DFT results

formula, space group, system, method, "phonon-limited resistivity at 300 K along the best direction in r2SCAN, with any correction for spin-orbit coupling [μΩ cm]", "ratio of the highest to the lowest resistivity by direction in r2SCAN, with any correction for spin-orbit coupling", "phonon-limited resistivity at 77 K by Ziman's formula in r2SCAN, with any correction for spin-orbit coupling [μΩ cm]", rise of the phonon-limited resistivity with temperature at 300 K [% per K], "Drude lifetime of the electrons at 300 K in r2SCAN, with any correction for spin-orbit coupling [fs]", "plasma energy in r2SCAN, with any correction for spin-orbit coupling [eV]"
Sc2NS, "P6_3/mmc, hexagonal", spin-orbit: if heavy, r²SCAN, 18.98, 8.44, 1.35, 0.450, 12.3, 3.85